r²SCAN+rVV10 gives tetragonal ReTeSeCl4 (space group I-4, tetragonal) a field gradient Vzz (Se) of -9.21 ×10²¹ V/m² and a field gradient's asymmetry (Se) of 0.32.